| Formula | Symmetry | Functional | Total magnetic moment per formula unit [Bohr magnetons] |
|---|---|---|---|
| cubic Mg$_2$Ir$_6$B | Fm-3m, #225 | r2SCAN meta-GGA | 0.00 |
| NaBa2GdTe4 | I4/mmm | r2SCAN+rVV10 | 0.00 |